At the r2SCAN with HSE06's shift level, melt-quenched amorphous Sn0.14Sb0.46Te0.21S0.19 (remark: a learned potential made the glass; this method failed a lab check: Tauc gap, between like materials) shows a calculated Eg (Tauc) of 0.442 eV.
At the r2SCAN level, La3Ga4Ge4 in P2/m shows an occupation n_4p per Ga atom of 2.0, a normalized first moment of the occupied Ga 4p projected density of states about EF of -3.43 eV, an occupation n_4s per Ge atom of 1.3, a normalized first moment of the occupied Ge 4s projected density of states about EF of -8.88 eV, an occupation n_4p per Ge atom of 2.8 and a normalized first moment of the occupied Ge 4p projected density of states about EF of -2.94 eV.